Computed values

r²SCAN predicts that Fe2Al13 (space group P-1) has an elastic stiffness constant C11 of 185 GPa, an elastic stiffness constant C12 of 56.2 GPa, an elastic stiffness constant C13 of 65.6 GPa, an elastic stiffness constant C22 of 170 GPa, an elastic stiffness constant C23 of 73.0 GPa and an elastic stiffness constant C33 of 156 GPa.
r²SCAN gives SrGeOSe2 (space group P2_12_12_1, orthorhombic) an elastic stiffness constant C11 of 36.8 GPa, an elastic stiffness constant C12 of 12.7 GPa, an elastic stiffness constant C13 of 14.4 GPa, an elastic stiffness constant C22 of 63.4 GPa, an elastic stiffness constant C23 of 17.8 GPa and an elastic stiffness constant C33 of 41.4 GPa.
r²SCAN predicts that LaBi6O4(PO4)4 (space group P-1, triclinic) has an elastic stiffness constant C44 of 49.4 GPa, an elastic stiffness constant C55 of 37.6 GPa, an elastic stiffness constant C66 of 31.3 GPa, an elastic stiffness constant C14 of -8.0 GPa, an elastic stiffness constant C15 of -14.7 GPa and an elastic stiffness constant C16 of -0.7 GPa.
r²SCAN predicts that Sr2RhAuAl4 (space group Amm2) has an elastic stiffness constant C44 of 25.2 GPa, an elastic stiffness constant C55 of 28.4 GPa and an elastic stiffness constant C66 of 61.5 GPa.
r²SCAN gives BaCaPt2Ga4 (space group Amm2, orthorhombic) an elastic stiffness constant C11 of 99.0 GPa, an elastic stiffness constant C12 of 68.9 GPa, an elastic stiffness constant C13 of 41.5 GPa, an elastic stiffness constant C22 of 132 GPa, an elastic stiffness constant C23 of 39.8 GPa and an elastic stiffness constant C33 of 69.0 GPa.
r2SCAN+rVV10 gives C8H18N2NiP2S2 (space group P2_1/c, monoclinic) an elastic stiffness constant C46 of -1.2 GPa.
r²SCAN predicts that Hf3Ni2Si3 (space group Cmcm) has an elastic stiffness constant C44 of 105 GPa, an elastic stiffness constant C55 of 117 GPa and an elastic stiffness constant C66 of 128 GPa.
r²SCAN predicts that Y4Ag2In5 (space group P2/m, monoclinic) has an elastic stiffness constant C46 of 2.1 GPa.
r²SCAN gives Ca3Mg2Zn (space group P4/mmm) an elastic stiffness constant C11 of 45.5 GPa, an elastic stiffness constant C12 of 16.1 GPa, an elastic stiffness constant C13 of 25.3 GPa, an elastic stiffness constant C33 of 34.1 GPa, an elastic stiffness constant C44 of 31.7 GPa and an elastic stiffness constant C66 of 19.6 GPa.
r²SCAN predicts that Y3CSb (space group Cmcm, orthorhombic) has an elastic stiffness constant C11 of 141 GPa, an elastic stiffness constant C12 of 46.1 GPa, an elastic stiffness constant C13 of 53.7 GPa, an elastic stiffness constant C22 of 104 GPa, an elastic stiffness constant C23 of 62.9 GPa and an elastic stiffness constant C33 of 170 GPa.
r²SCAN gives Zr5Ge4 (space group P6_3/mcm, hexagonal) an elastic stiffness constant C11 of 256 GPa, an elastic stiffness constant C12 of 78.3 GPa, an elastic stiffness constant C13 of 69.9 GPa, an elastic stiffness constant C33 of 224 GPa and an elastic stiffness constant C44 of 83.6 GPa.
r²SCAN predicts that InTa2S4 (space group Imm2, orthorhombic) has an elastic stiffness constant C44 of 16.4 GPa, an elastic stiffness constant C55 of 58.7 GPa and an elastic stiffness constant C66 of 8.2 GPa.
r²SCAN predicts that Am2Ti2O5S2 (space group I4/mmm, tetragonal) has an elastic stiffness constant C11 of 252 GPa, an elastic stiffness constant C12 of 86.5 GPa, an elastic stiffness constant C13 of 94.0 GPa, an elastic stiffness constant C33 of 172 GPa, an elastic stiffness constant C44 of 47.2 GPa and an elastic stiffness constant C66 of 109 GPa.
r²SCAN gives Fe4CoIr5 (space group Pmmm) an elastic stiffness constant C44 of 164 GPa, an elastic stiffness constant C55 of 102 GPa and an elastic stiffness constant C66 of 175 GPa.
r²SCAN gives AgC3O4N (space group Pbca, orthorhombic) an elastic stiffness constant C11 of 29.9 GPa, an elastic stiffness constant C12 of 32.1 GPa, an elastic stiffness constant C13 of 30.4 GPa, an elastic stiffness constant C22 of 117 GPa, an elastic stiffness constant C23 of 40.5 GPa and an elastic stiffness constant C33 of 54.4 GPa.
r²SCAN gives ScRhGa5 (space group P4/mmm, tetragonal) an elastic stiffness constant C11 of 188 GPa, an elastic stiffness constant C12 of 36.5 GPa, an elastic stiffness constant C13 of 77.7 GPa, an elastic stiffness constant C33 of 178 GPa, an elastic stiffness constant C44 of 51.0 GPa and an elastic stiffness constant C66 of 31.1 GPa.
r²SCAN predicts that Rb2In3 (space group I4/mmm, tetragonal) has an elastic stiffness constant C11 of 55.4 GPa, an elastic stiffness constant C12 of 4.5 GPa, an elastic stiffness constant C13 of 6.8 GPa, an elastic stiffness constant C33 of 31.4 GPa, an elastic stiffness constant C44 of 9.7 GPa and an elastic stiffness constant C66 of 7.3 GPa.
r²SCAN gives MgScGaS4 (space group Imma, orthorhombic) an elastic stiffness constant C44 of 48.5 GPa, an elastic stiffness constant C55 of 49.0 GPa and an elastic stiffness constant C66 of 30.9 GPa.
r²SCAN gives La6Ga2Sn (space group Immm) an elastic stiffness constant C11 of 57.3 GPa, an elastic stiffness constant C12 of 21.7 GPa, an elastic stiffness constant C13 of 39.9 GPa, an elastic stiffness constant C22 of 55.0 GPa, an elastic stiffness constant C23 of 23.0 GPa and an elastic stiffness constant C33 of 51.7 GPa.
r²SCAN gives TbNiGa (space group Pnma, orthorhombic) an elastic stiffness constant C11 of 137 GPa, an elastic stiffness constant C12 of 48.0 GPa, an elastic stiffness constant C13 of 77.9 GPa, an elastic stiffness constant C22 of 166 GPa, an elastic stiffness constant C23 of 102 GPa and an elastic stiffness constant C33 of 134 GPa.
r2SCAN+rVV10 predicts that C6H4Cl2N2NiS (space group Pmma, orthorhombic) has an elastic stiffness constant C44 of 0.0 GPa, an elastic stiffness constant C55 of 14.8 GPa and an elastic stiffness constant C66 of 0.4 GPa.
r²SCAN predicts that ScSn2 (space group Cmcm) has an elastic stiffness constant C11 of 116 GPa, an elastic stiffness constant C12 of 39.7 GPa, an elastic stiffness constant C13 of 63.4 GPa, an elastic stiffness constant C22 of 99.4 GPa, an elastic stiffness constant C23 of 38.3 GPa and an elastic stiffness constant C33 of 130 GPa.
r²SCAN gives Sr6Bi2Al12O27 (space group R3, rhombohedral) an elastic stiffness constant C11 of 157 GPa, an elastic stiffness constant C12 of 54.8 GPa, an elastic stiffness constant C13 of 59.6 GPa, an elastic stiffness constant C33 of 146 GPa, an elastic stiffness constant C44 of 54.1 GPa and an elastic stiffness constant C14 of 4.4 GPa.
r2SCAN+rVV10 gives Cu2U3O8(CO3)2(OH)2·4H2O (space group P-1, triclinic) an elastic stiffness constant C44 of 44.2 GPa, an elastic stiffness constant C55 of 26.8 GPa, an elastic stiffness constant C66 of 24.4 GPa, an elastic stiffness constant C14 of 17.2 GPa, an elastic stiffness constant C15 of 5.2 GPa and an elastic stiffness constant C16 of 11.8 GPa.